r2SCAN gives Bi2LaO4Se [P4/mmm] a nearest neighbours (Bi–O) of 2.25 Å, a nearest neighbours (La–O) of 2.49 Å and a nearest neighbours (Bi–Se) of 3.51 Å.
r2SCAN+U predicts that spinel ZnFe2O4 [Fd-3m] has a nearest neighbours (Zn–O) of 1.98 Å and a nearest neighbours (Fe–O) of 2.03 Å.